First-principles data

S4SiTl4 [Cc, No. 9] by r²SCAN => magnetic moment per atom 0.00 μB per atom